Calculated properties

crystal & theory & energy of formation [eV/atom] \\
\hline
Hg-1212 (Ba$_{2}$CaCu$_{2}$HgO$_{6}$) & r2SCAN & -1.89 \\